Calculated properties

SnLi₂K₂Te₄ (space group Fmm2) by r2SCAN+rVV10 → unit cell volume (36 atoms) 1123 Å³
ordered Ga₀.₅In₀.₅N (space group R3̄m) by vdW-DF2 → conventional cell volume (hexagonal axes) 151.9 Å³, number of atoms in the cell 12, volume per atom 12.66 Å³
Be₂PN₃ (space group Cmc2₁) by HSE06 → volume of the conventional unit cell (Z = 4) 186.0 Å³, volume per atom 7.750 Å³
GaNi₃Te₂ (space group P6₃/mmc) by r2SCAN+rVV10 → unit cell volume (Z = 2) 216.6 Å³, volume per atom 18.05 Å³
Hg₂CdTe₃ (space group Cc) by PBEsol → unit-cell volume 825.4 Å³, number of atoms in the cell 24
MnICl (space group P2₁/m) by r2SCAN+U+rVV10 → conventional cell volume (6 atoms) 177.4 Å³
Cr5Ge (space group P42/mmc) by r2SCAN → cell volume (Z = 4) 286.3 Å³
TiLi₂N₂ (space group P3̄m1) by PET-OMat-S (machine-learned potential) → volume of the unit cell 44.94 Å³, number of atoms in the cell 5
Sr3Zn3SeTeS4 (space group C2) by HSE06 → cell volume (48 atoms) 1182 Å³
Al₃RhNi₂ (space group P4/mmm) by PBEsol → cell volume (6 atoms) 73.47 Å³
MgCaSiCO₆ (space group R3) by MACE-MPA-0 (machine-learned potential) → unit-cell volume (hexagonal axes, Z = 3) 360.3 Å³
ZrPbBa₂O₆ (space group P4/mmm) by r2SCAN → cell volume V 153.0 Å³, number of formula units Z 1
In2O3 (space group Pmma) by MACE-MPA-0 (machine-learned potential) → cell volume V (Z = 2) 137.9 Å³, volume per atom 13.79 Å³
Sn₂MoZr₈ (space group Immm) by r2SCAN → unit-cell volume (Z = 2) 489.9 Å³
Pd₂Pt₄Mg₂B (space group I4/mmm) by r2SCAN → conventional cell volume 263.1 Å³, number of formula units Z 2
InAlSc₂N₄ (space group Pmm2) by PET-OMat-S+D3(BJ) (machine-learned potential) → cell volume V 87.42 Å³, number of formula units Z 1